DFT results

r2SCAN meta-GGA predicts that Ba1 C2 N2 O2 (space group R-3c) has a field gradient Vzz (N) of -5.43 ×10²¹ V/m², a field gradient's asymmetry (N) of 0.90, a quadrupole coupling size (N) of 2.68 MHz and a highest NQR line (N) of 2.61 MHz.
r2SCAN meta-GGA predicts that Y2PtCu (space group Pmc21) has a field gradient Vzz (Cu) of -4.26 ×10²¹ V/m², a field gradient's asymmetry (Cu) of 0.75, a quadrupole coupling size (Cu) of 22.6 MHz and a highest NQR line (Cu) of 12.3 MHz.
r2SCAN meta-GGA predicts that Mg2Ge (space group P4/nmm) has a field gradient Vzz (Ge) of -3.00 ×10²¹ V/m², a field gradient's asymmetry (Ge) of 0.00, a quadrupole coupling size (Ge) of 14.2 MHz and a highest NQR line (Ge) of 2.37 MHz.
r2SCAN+rVV10 predicts that lithium thallium protactinium telluride (LiTl2PaTe4) (space group P2/m) has a field gradient Vzz (Li) of 0.011 ×10²¹ V/m², a field gradient's asymmetry (Li) of 0.12, a quadrupole coupling size (Li) of 0.010 MHz and a highest NQR line (Li) of 0.005 MHz.
r2SCAN+rVV10 gives lithium bismuth neptunium telluride (Li2BiNpTe4) (space group P2/m) a field gradient Vzz (Bi) of 8.65 ×10²¹ V/m², a field gradient's asymmetry (Bi) of 0.29, a quadrupole coupling size (Bi) of 88.3 MHz and a highest NQR line (Bi) of 14.6 MHz.
r2SCAN+rVV10 predicts that RaPb3Cl8 (space group Pm-3m) has a field gradient Vzz (Ra) of 0.00 ×10²¹ V/m², a field gradient Vzz (Pb) of -2.27 ×10²¹ V/m², a field gradient's asymmetry (Pb) of 0.00, a field gradient Vzz (Cl) of -3.96 ×10²¹ V/m², a field gradient's asymmetry (Cl) of 0.00 and a quadrupole coupling size (Cl) of 7.83 MHz.
r2SCAN meta-GGA predicts that ScRh6Sn4 (space group P-6m2) has a field gradient Vzz (Sc) of -1.71 ×10²¹ V/m², a field gradient's asymmetry (Sc) of 0.00, a quadrupole coupling size (Sc) of 9.12 MHz and a highest NQR line (Sc) of 1.95 MHz.
r2SCAN+rVV10 predicts that C20H28NiS6 (space group P-1) has a field gradient Vzz (Ni) of -10.3 ×10²¹ V/m², a field gradient's asymmetry (Ni) of 0.95, a quadrupole coupling size (Ni) of 40.4 MHz and a highest NQR line (Ni) of 23.0 MHz.
r2SCAN+U predicts that Ag2 Ni1 O4 P1 (space group Pmn2_1) has a field gradient Vzz (Ag) of -6.12 ×10²¹ V/m², a field gradient's asymmetry (Ag) of 0.67, a field gradient Vzz (Ni) of -8.95 ×10²¹ V/m², a field gradient's asymmetry (Ni) of 0.15, a quadrupole coupling size (Ni) of 35.1 MHz and a highest NQR line (Ni) of 17.6 MHz.
r2SCAN+rVV10 gives C11H15AgCl2N2O6S (space group P2_1) a field gradient Vzz (Ag) of -16.9 ×10²¹ V/m², a field gradient's asymmetry (Ag) of 0.64, a field gradient Vzz (S) of 0.98 ×10²¹ V/m², a field gradient's asymmetry (S) of 0.61, a quadrupole coupling size (S) of 1.64 MHz and a highest NQR line (S) of 0.867 MHz.
r2SCAN meta-GGA predicts that Sr2MgPd4In3 (space group P-4m2) has a field gradient Vzz (Sr) of -0.44 ×10²¹ V/m², a field gradient's asymmetry (Sr) of 0.32, a quadrupole coupling size (Sr) of 3.27 MHz, a highest NQR line (Sr) of 0.540 MHz, a field gradient Vzz (Mg) of 1.15 ×10²¹ V/m² and a field gradient's asymmetry (Mg) of 0.00.
r2SCAN+rVV10 gives Na2Ag2CaCl6 (space group C2/m) a field gradient Vzz (Na) of 0.27 ×10²¹ V/m², a field gradient's asymmetry (Na) of 0.32, a quadrupole coupling size (Na) of 0.674 MHz, a highest NQR line (Na) of 0.343 MHz, a field gradient Vzz (Ag) of -1.47 ×10²¹ V/m² and a field gradient's asymmetry (Ag) of 0.62.
r2SCAN meta-GGA gives barium indium gallium germanide (Ba2In4GaGe3) (space group P-4m2) a field gradient Vzz (Ba) of -0.75 ×10²¹ V/m², a field gradient's asymmetry (Ba) of 0.94, a quadrupole coupling size (Ba) of 4.25 MHz, a highest NQR line (Ba) of 2.42 MHz, a field gradient Vzz (Ga) of -6.43 ×10²¹ V/m² and a field gradient's asymmetry (Ga) of 0.00.
r2SCAN meta-GGA predicts that BaSbO2F (space group Cmcm) has a field gradient Vzz (F) of -0.70 ×10²¹ V/m² and a field gradient's asymmetry (F) of 0.34.
r2SCAN meta-GGA predicts that HfPt2Cu (space group Pmmn) has a field gradient Vzz (Cu) of 4.07 ×10²¹ V/m² and a field gradient's asymmetry (Cu) of 0.02.
r2SCAN meta-GGA gives CrMnCo2 intermetallic (space group P4/mmm) a field gradient Vzz (Cr) of -1.15 ×10²¹ V/m², a field gradient's asymmetry (Cr) of 0.00, a quadrupole coupling size (Cr) of 4.16 MHz, a highest NQR line (Cr) of 2.08 MHz, a field gradient Vzz (Mn) of -0.91 ×10²¹ V/m² and a field gradient's asymmetry (Mn) of 0.00.